Simulation summary

crystal & symmetry & functional & unit cell volume (Z = 1) [Å³] \\
\hline
TaRuNiCo & Pmmm & PET-OMat-S (machine-learned potential) & 52.44 \\